Simulation summary

When InGa2AlP3Sb (Cm, no. 8) is calculated with HSE06, the unit-cell volume is 378.9 Å³ and the number of formula units Z is 2.
When LaAgMg3In2 (P-4m2, no. 115) is calculated with r²SCAN, the volume of the conventional unit cell (7 atoms) is 175.6 Å³.
We ran PET-OMAD-S (machine-learned potential) on GaBNP (Pmc2_1, no. 26) and found that its unit cell volume (Z = 2) is 93.28 Å³.
When AlBAs2 (R3m) is calculated with PET-MAD-S 1.6+D3(BJ) (machine-learned potential), the unit-cell volume (hexagonal axes, 12 atoms) is 216.2 Å³.
When Au2ZnSiSe2Te2 (C2, no. 5) is calculated with PBE0, the unit cell volume (16 atoms) is 428.5 Å³.
When Ag2InGaO4 (P-3m1, no. 164) is calculated with LDA, the unit cell volume (8 atoms) is 103.3 Å³.
When Ga8As7P (P3m1, no. 156) is calculated with GFN1-xTB (tight binding), the volume of the unit cell is 381.5 Å³ and the number of atoms in the cell is 16.
When FrNa4Br5 (Immm, no. 71) is calculated with r²SCAN, the unit-cell volume (Z = 2) is 647.1 Å³.
We ran PET-OMAD-S (machine-learned potential) on Ca4NSbBr2 (I-4m2, no. 119) and found that its unit cell volume (Z = 2) is 411.5 Å³ and its volume per atom is 25.72 Å³.
When CoPdNi4 (P3m1) is calculated with r²SCAN, the unit cell volume (6 atoms) is 68.68 Å³.
We ran r²SCAN on rutile (titanium dioxide) and found that its conventional cell volume (Z = 2) is 62.71 Å³.
When ScAuC2 (Amm2, no. 38) is calculated with TM, the cell volume (Z = 2) is 106.8 Å³.
We ran r²SCAN on Sc3Fe2Cu (P4/mmm, no. 123) and found that its volume of the unit cell (6 atoms) is 93.93 Å³.
We ran Stillinger-Weber (force field) on ZnTe (R3m) and found that its cell volume (hexagonal axes, Z = 9) is 511.1 Å³ and its volume per atom is 28.39 Å³.
We ran r2SCAN-L on BAl2N2As (P3m1, no. 156) and found that its cell volume is 140.0 Å³, its number of atoms in the cell is 12 and its volume per atom is 11.67 Å³.
When Zr3VO (Pm-3m) is calculated with SCAN+rVV10, the unit-cell volume (Z = 1) is 86.18 Å³ and the volume per atom is 17.24 Å³.
When Ba5V5O14 (P-3m1, no. 164) is calculated with r²SCAN, the unit cell volume is 347.8 Å³ and the number of formula units Z is 1.
We ran PBEsol on SrMgNH (R3m, no. 160) and found that its unit cell volume (hexagonal axes, Z = 3) is 178.8 Å³.
When 1T-platinum diselenide is calculated with PBE+D3(BJ), the conventional cell volume (3 atoms) is 59.35 Å³.
We ran r²SCAN on ZnAu2O4 (I4_1/a, no. 88) and found that its volume of the conventional unit cell (28 atoms) is 334.9 Å³.
When La2O3 (P-4m2) is calculated with PBEsol, the conventional cell volume is 90.76 Å³ and the number of atoms in the cell is 5.
When Cu3O (P6322) is calculated with SG4, the volume of the conventional unit cell is 88.35 Å³ and the number of atoms in the cell is 8.
We ran r2SCAN+rVV10 on CoWMo6 (C2/m, no. 12) (remark: not the ground state) and found that its unit cell volume is 241.8 Å³ and its number of atoms in the cell is 16.
When Mg2Ta8V3Be36C30 (P4/mmm, no. 123) is calculated with r²SCAN, the volume of the unit cell is 639.1 Å³ and the number of atoms in the cell is 79.